DFT results

* orthorhombic Li5CrCl8 (#65): r2SCAN+U and HSE06 highest polar longitudinal optical phonon frequency 398 cm-1